formula; space group; theory; result
MnFe5Ni6; P4/mmm; MEAM (force field); "volume of the conventional unit cell 138.4 Å³; number of atoms in the cell 12"
Sn2SiGe3; P3m1; DFT-HSE06; "volume of the conventional unit cell 157.5 Å³; number of formula units Z 1"
Co5Al7; Amm2; MEAM (force field); "volume of the conventional unit cell 312.5 Å³; number of atoms in the cell 24"
ordered CuIn0.5Ga0.5O2; P-6m2; DFT (LDA); "volume of the conventional unit cell 190.8 Å³; number of atoms in the cell 16"
Sc2LiAgTe4; Ima2; DFT-PBEsol; "volume of the conventional unit cell 817.2 Å³; number of formula units Z 4; volume per atom 25.54 Å³"
W3Ag2Ni; P4/mmm; r2SCAN+rVV10; volume of the conventional unit cell (6 atoms) 89.95 Å³
CoNiPd; Imm2; DFT-HSE06; volume of the conventional unit cell (6 atoms) 79.30 Å³
Ga2TeSe; P63mc; r2SCAN+rVV10; "volume of the conventional unit cell 219.9 Å³; number of formula units Z 2"